Simulation summary

ScTiRh (P4/nmm)
functional: r2SCAN meta-GGA
E_above_hull: 80 meV atom⁻¹
E_coh: 5.35 eV per atom
density of states at the Fermi level: 0.54 per eV per atom
band-structure Sommerfeld coefficient γ_band: 3.84 mJ/(mol K²)
volumetric mass density: 6.33 g/cm3

Ge–As–S glass (35 at.% Ge, 30 at.% As and 35 at.% S)
functional: r2SCAN+rVV10
remark: a learned potential made the glass
vibrational entropy (300 K): 4.02 k_B per atom
zero-point energy (ZPE): 35.3 meV atom⁻¹

CeNiAl (P-62m)
functional: r2SCAN, harmonic, at constant volume
isochoric heat capacity at 298 K from r2SCAN harmonic lattice dynamics: 70.2 J/(mol K)

Mo3Ir (Pm-3n)
functional: PBEsol+DMFT
γ: 13.320 mJ/(mol K²)

Ag6NbF12 (R-3)
functional: r2SCAN meta-GGA
E_above_hull: 39 meV atom⁻¹
E_coh: 3.67 eV per atom
density of states at the Fermi level: 0.35 per eV per atom
band-structure Sommerfeld coefficient γ_band: 16.0 mJ/(mol K²)
volumetric mass density: 5.34 g/cm3

TiNb2CN2 (P-3m1)
functional: PBEsol+DMFT
γ: 6.630 mJ/(mol K²)

Y5Rh2Pt2 (Cmce)
functional: r2SCAN meta-GGA
E_above_hull: 29 meV atom⁻¹
E_coh: 5.76 eV per atom
density of states at the Fermi level: 0.51 per eV per atom
band-structure Sommerfeld coefficient γ_band: 10.89 mJ/(mol K²)
volumetric mass density: 8.42 g/cm3
DFT+SOC formation energy: -0.980 eV per atom

YPd2Al3 (P6/mmm)
functional: r2SCAN meta-GGA
E_above_hull: 0.0 meV atom⁻¹
E_coh: 4.75 eV per atom
density of states at the Fermi level: 0.37 per eV per atom
band-structure Sommerfeld coefficient γ_band: 5.28 mJ/(mol K²)
volumetric mass density: 6.07 g/cm3

Y6GeTe2Se3 (C2/m)
functional: r2SCAN+rVV10
E_above_hull: 28 meV atom⁻¹
E_coh: 5.38 eV per atom
density of states at the Fermi level: 0.38 per eV per atom
band-structure Sommerfeld coefficient γ_band: 10.9 mJ/(mol K²)
volumetric mass density: 5.89 g/cm3
DFT+SOC formation energy: -1.777 eV per atom

MgIn4SnSe8 (R3m)
functional: r2SCAN+rVV10
constant-volume heat capacity at 50 K: 148 J/(mol K)
constant-volume heat capacity at 100 K: 260 J/(mol K)
constant-volume heat capacity at 200 K: 322 J/(mol K)
constant-volume heat capacity at 298 K: 336 J/(mol K)
constant-volume heat capacity at 600 K: 346 J/(mol K)
constant-volume heat capacity at 1000 K: 349 J/(mol K)

SrCa4Ga2 (P21/m)
functional: r2SCAN meta-GGA
E_above_hull: 56 meV atom⁻¹
E_coh: 2.55 eV per atom
density of states at the Fermi level: 0.48 per eV per atom
band-structure Sommerfeld coefficient γ_band: 7.98 mJ/(mol K²)
volumetric mass density: 2.70 g/cm3

rhombohedral Cs4PbBr6
functional: r2SCAN+rVV10
constant-volume heat capacity at 50 K: 199 J/(mol K)
constant-volume heat capacity at 100 K: 251 J/(mol K)
constant-volume heat capacity at 200 K: 268 J/(mol K)
constant-volume heat capacity at 298 K: 272 J/(mol K)
constant-volume heat capacity at 600 K: 274 J/(mol K)
constant-volume heat capacity at 1000 K: 274 J/(mol K)

Lu2PdAg (P4/mmm)
functional: PBEsol+DMFT
γ: 5.436 mJ/(mol K²)

AgPdO(AsO4) (C2/c)
functional: r2SCAN meta-GGA
E_above_hull: 58 meV atom⁻¹
E_coh: 3.75 eV per atom
density of states at the Fermi level: 0.14 per eV per atom
band-structure Sommerfeld coefficient γ_band: 2.64 mJ/(mol K²)
volumetric mass density: 6.24 g/cm3

silicon phosphorus potassium oxide glass (P/(Si+P+K) = 0.28, K/(Si+P+K) = 0.05)
functional: r2SCAN+rVV10
remark: a learned potential made the glass; the cells have voids
vibrational entropy (300 K): 1.80 k_B per atom
zero-point energy (ZPE): 104 meV atom⁻¹

Ta2VMo6 (C2/m)
functional: r2SCAN meta-GGA
E_above_hull: 53 meV atom⁻¹
E_coh: 6.15 eV per atom
density of states at the Fermi level: 0.47 per eV per atom
band-structure Sommerfeld coefficient γ_band: 9.90 mJ/(mol K²)
volumetric mass density: 11.53 g/cm3
DFT+SOC formation energy: -0.114 eV per atom